Simulation summary

compound, symmetry, case, functional, remark, result
BaCaMgSb2, Cmc2_1, -, r²SCAN+rVV10, -, "electrons per atom (filled shells, Ba 5p) 6.0; band centre from the valence band top (filled shells, Ba 5p) -13.78 eV; electrons per atom (filled shells, Sb 5s) 1.8; band centre from the valence band top (filled shells, Sb 5s) -8.71 eV; electrons per atom (filled shells, Sb 5p) 5.0; band centre from the valence band top (filled shells, Sb 5p) -1.79 eV"
MgLa2TiO6, C2/m, -, r²SCAN+D3(BJ)-ATM, -, energy of formation -3.61 eV per atom
wurtzite-derived beta-CuGaO2, -, -, r²SCAN with spin–orbit coupling, "The undoped crystal's own electrons and holes change the coefficient by 10 μV/K or more up to 10²⁰ per cm³ at 600 K and up to 10²¹ at 900 K, and the second set's often at heavier doping and lower temperature too. Those values, of which some even have their sign reversed, hang on the gap, and on giving electrons and holes the same relaxation time. r2SCAN usually makes a gap too narrow. HSE06 gives these bands a gap of 1.53 eV; The holes are so heavy that they may hop rather than move in bands, which the calculation assumes", "undoped Seebeck coefficient (c, 300 K) -791 μV/K; undoped Seebeck coefficient (c, 600 K) -410 μV/K; undoped Seebeck coefficient (c, 900 K) -290 μV/K"
Nb3V8Sb, P3m1, -, r2SCAN meta-GGA, -, "electrons per atom (filled shells, Sb 5p) 3.6; band centre from the Fermi level (filled shells, Sb 5p) -4.51 eV"
Y2Bi2O7, Cm, -, r²SCAN shifted to the HSE06 gap, -, refractive index at 589 nm (along b) 2.23; refractive index at 589 nm (nearly perpendicular to the bc plane) 2.34; refractive index at 589 nm (at 6° from c) 2.37
AlAs0.75Sb0.25/CdS0.5625Se0.4375 on GaP0.3125Sb0.6875(110), -, -, HSE06 with spin–orbit coupling, -, hole barrier from the first layer into the second 1.053 eV; calculated first layer's gap 1.588 eV; calculated second layer's gap 1.714 eV
SrGaAlTe4, P4/nbm, holes, r²SCAN with spin–orbit coupling, "The undoped crystal's own electrons and holes change the coefficient by 10 μV/K or more up to 10¹⁸ per cm³ at 900 K, and the second set's often at heavier doping and lower temperature too. Those values hang on the gap, and on giving electrons and holes the same relaxation time. r2SCAN usually makes a gap too narrow. HSE06 gives these bands a gap of 1.33 eV", Seebeck coefficient at 300 K (doping 1e+18 per cm³) 507 μV/K; Seebeck coefficient at 300 K (doping 1e+19 per cm³) 314 μV/K; Seebeck coefficient at 300 K (doping 1e+20 per cm³) 145 μV/K; Seebeck coefficient at 300 K (doping 1e+21 per cm³) 49 μV/K
(201)-oriented Ag4SnSe4 surface, Cmcm, -, r²SCAN+rVV10, perhaps lowered by a distortion, surface energy 0.41 J/m²
α-GdB3O6, -, -, r²SCAN and HSE06, -, static permittivity 8.9
Ca2SiO4(100) with a CaO2(001) overlayer, -, -, r²SCAN+rVV10 with HSE06 band edges, -, valence offset (film less substrate) 0.42 eV
YMgInS4, Imma, In_Mg defect, HSE06 hybrid DFT, further charges may be stable, transition level above valence band (+1/0) 1.70 eV; transition level below conduction band (+1/0) 0.02 eV
(001)-oriented Ca2FeNi3Ge4 surface, P-4m2, Ni termination above 2 Ge, r2SCAN meta-GGA, -, work function 4.40 eV